Computed values

chalcopyrite AgGaTe2 (110)/cubic GaSb (110) heterostructure / r2SCAN+rVV10 with HSE06 band edges (remark: not checked against measurements) / VBO (film − the substrate): -0.52 eV / CBO (film − the substrate): -0.08 eV
cubic Si (100)/cation-ordered rock-salt Li3NbO4 (100) heterostructure / r2SCAN+rVV10 with HSE06 band edges / VBO (film − the substrate): 4.19 eV / CBO (film − the substrate): -0.18 eV